Formula & Space group & Theory & Remark & Result \\
\hline
CsKNa2Te2 & P-3m1 & MACE-MPA-0 (machine-learned potential) & - & unit cell volume 229.4 Å³; number of formula units Z 1 \\
CsGaTe2 & C2/c & HSEsol & - & volume of the conventional unit cell 637.9 Å³; number of atoms in the cell 16; volume per atom 39.87 Å³ \\
ScPd2 & Fd-3m & TPSS & - & volume of the conventional unit cell (24 atoms) 413.0 Å³ \\
Mg2CoGa3 & P6_3/mmc & r²SCAN & - & unit cell volume 187.4 Å³; number of formula units Z 2 \\
LiZrSe2 & P-3m1 & r²SCAN & - & unit cell volume 80.91 Å³; number of atoms in the cell 4 \\
GaAl & R-3m & GGA-PBEsol & - & unit cell volume (hexagonal axes) 101.8 Å³; number of formula units Z 3 \\
CdGa4P4Se & R3m & r²SCAN+D3(BJ)-ATM & - & cell volume (hexagonal axes) 642.3 Å³; number of atoms in the cell 30 \\
Pd5Ge7 & I4mm & GGA-PBEsol & - & cell volume V (Z = 2) 409.7 Å³ \\
MgCuP & F-43m & r²SCAN & - & unit cell volume (Z = 4) 185.2 Å³ \\
Cs2PdSe2 & Immm & GGA-PBEsol & - & unit cell volume (Z = 2) 312.5 Å³ \\
SO2 (sulphur dioxide) & P2_12_12_1 & r²SCAN+D3(BJ) & doubtful & unit-cell volume (Z = 4) 206.5 Å³ \\
NiAuBi3 & P21/m & GGA-PBEsol & - & unit-cell volume 240.5 Å³; number of atoms in the cell 10; volume per atom 24.05 Å³ \\
Cs2Si2S5 & C2 & r²SCAN+rVV10 & - & cell volume V 485.3 Å³; number of atoms in the cell 18 \\
TiWVC2 & R3m & r²SCAN & - & unit cell volume (hexagonal axes) 167.0 Å³; number of atoms in the cell 15 \\
CdHgZnSe3 & Cm & Stillinger-Weber (force field) & - & volume of the unit cell (Z = 2) 313.0 Å³ \\
K4Ta2Se9 & P1 & r²SCAN & - & unit-cell volume (Z = 1) 495.1 Å³ \\
Cd4SnSe2Te3 & R3m & PET-OMAD-S (machine-learned potential) & - & unit-cell volume (hexagonal axes, Z = 3) 771.2 Å³ \\
Hf2ZrS2Se4 & C2/m & r²SCAN+D3(BJ) & - & unit cell volume 440.1 Å³; number of atoms in the cell 18 \\
TaCu & Pm-3m & OFR2 & - & volume of the unit cell 29.35 Å³; number of formula units Z 1 \\
Ba4Mg3Cd & P4/mmm & HSE & - & volume of the unit cell 330.7 Å³; number of formula units Z 1 \\
InAl5As4Bi2 & P3m1 & PET-OMAD-S (machine-learned potential) & - & cell volume 315.8 Å³; number of formula units Z 1 \\
LaMnCuP2 & F222 & MACE-MPA-0 (machine-learned potential) & - & volume of the conventional unit cell (60 atoms) 1000 Å³; volume per atom 16.67 Å³ \\
ZrTiNi2Sn2 & P-4m2 & GGA-PBEsol & - & conventional cell volume (6 atoms) 106.7 Å³ \\
Pb2HgSeTe2 & I4/mmm & HSE & - & conventional cell volume (12 atoms) 387.0 Å³ \\